First-principles data

## BaCu4As2 in R-3m
r²SCAN results
enthalpy of formation: -0.40 eV atom⁻¹